First-principles data

According to PBEsol, Rh3RuZr2Hf2 [P1, no. 1] has a cell volume (Z = 2) of 277.6 Å³ and a volume per atom of 17.35 Å³.
According to SevenNet-0 (machine-learned potential), Hg3Be2Se5 [R3m] has a unit-cell volume (hexagonal axes) of 750.6 Å³ and a number of atoms in the cell of 30.
According to r2SCAN+rVV10, CoGeTe [Pbca] has a unit cell volume (Z = 8) of 421.0 Å³.
At the r2SCAN+D3(BJ) level, H4Hg2As2BrCl [Pmm2, no. 25] shows a unit cell volume of 210.0 Å³, a number of formula units Z of 1 and a volume per atom of 21.00 Å³.
According to r2SCAN, Nd6Ge2RuS14 [P3, no. 143] has a cell volume of 517.0 Å³ and a number of formula units Z of 1.
At the MEAM (force field) level, CoMn [P4/mmm, no. 123] shows a unit cell volume (2 atoms) of 22.86 Å³.
According to r2SCAN+rVV10, Ac2AgRbSe4 [R-3m, no. 166] has a cell volume (hexagonal axes, 24 atoms) of 753.6 Å³ and a volume per atom of 31.40 Å³.
At the LDA level, SnInAu [P63mc, no. 186] shows a volume of the unit cell of 138.4 Å³ and a number of formula units Z of 2.
At the vdW-DF2 level, half-Heusler ZrNiSn [F-43m] shows a cell volume (Z = 4) of 249.0 Å³.
At the r2SCAN+rVV10 level, ZnP2 [P42/ncm, no. 138] shows a volume of the conventional unit cell (12 atoms) of 231.2 Å³ and a volume per atom of 19.27 Å³.
At the PBEsol level, α-AuTi3 shows a cell volume V (4 atoms) of 64.91 Å³.
According to MACE-MPA-0+D3(BJ) (machine-learned potential), Al6As3Sb2P [Cm, no. 8] has a unit cell volume of 574.3 Å³ and a number of formula units Z of 2.
According to rVV10, C6H18Si2S [C2/c, no. 15] has a unit cell volume of 1065 Å³ and a number of formula units Z of 4.
According to r2SCAN, Ba2GdWO6 [Fm-3m] has a volume of the conventional unit cell of 606.8 Å³ and a number of atoms in the cell of 40.
According to r2SCAN+SOC, SnTa2 [I4/mmm, no. 139] has a cell volume V (Z = 2) of 113.7 Å³.
At the PBEsol level, SnTiMg2O6 [R3, no. 146] shows a unit cell volume (hexagonal axes, Z = 3) of 323.3 Å³ and a volume per atom of 10.78 Å³.
At the r2SCAN level, PuThO4 [R-3m, no. 166] shows a conventional cell volume (hexagonal axes) of 250.4 Å³, a number of formula units Z of 3 and a volume per atom of 13.91 Å³.
According to PBEsol, V2CGe MAX phase has a volume of the unit cell (8 atoms) of 92.24 Å³ and a volume per atom of 11.53 Å³.
According to rVV10, BrI [Cmcm, no. 63] has a conventional cell volume (8 atoms) of 293.6 Å³.
According to r2SCAN, CaB2O4 [Cccm, no. 66] has a unit cell volume (Z = 4) of 268.9 Å³.
According to PBEsol, W2CaBaS8 [I-4, no. 82] has a unit cell volume of 609.6 Å³ and a number of atoms in the cell of 24.
At the r2SCAN level, In5ZnCa2 [I4/mmm, no. 139] shows a unit-cell volume of 392.3 Å³ and a number of formula units Z of 2.
According to r2SCAN, VWCN [Pmn21] has a volume of the unit cell (8 atoms) of 76.29 Å³.
At the Stillinger-Weber (force field) level, ordered Hg0.5Cd0.5Se [P63mc, no. 186] shows a volume of the conventional unit cell of 223.3 Å³, a number of atoms in the cell of 8 and a volume per atom of 27.91 Å³.
According to r2SCAN, In4Ag2Ca3 [C2/m, no. 12] has a unit cell volume (18 atoms) of 459.9 Å³ and a volume per atom of 25.55 Å³.
At the r2SCAN level, β-MoSi2 [P6222, no. 180] shows a conventional cell volume (Z = 3) of 119.9 Å³.
According to HSE06, MgCuYSe2S [Cmcm, no. 63] has a conventional cell volume (Z = 4) of 468.2 Å³ and a volume per atom of 19.51 Å³.
According to HSEsol+SOC, RbCsO2Cl [Cm, no. 8] has a unit cell volume (10 atoms) of 284.8 Å³.
At the PET-MAD-S 1.6 (machine-learned potential) level, TlSe-type InTlTe2 shows a unit cell volume (16 atoms) of 545.2 Å³.
At the PBEsol level, ScAl5N6 [P31m] shows a unit cell volume of 131.9 Å³, a number of atoms in the cell of 12 and a volume per atom of 10.99 Å³.
According to r2SCAN, ZnPdY4 [F-43m, no. 216] has a conventional cell volume of 2478 Å³ and a number of formula units Z of 16.
At the PET-OMat-S (machine-learned potential) level, SnMg2O4 [Pbam, no. 55] shows a volume of the unit cell (14 atoms) of 161.5 Å³ and a volume per atom of 11.54 Å³.